SevenNet-0 (machine-learned potential) gives AgCd2AlS4 (I-42m) a cell volume V of 384.0 Å³ and a number of formula units Z of 2.
DFT-PBEsol gives ordered SrMg0.25Zn0.75 (Cmmm) a cell volume V (16 atoms) of 472.0 Å³.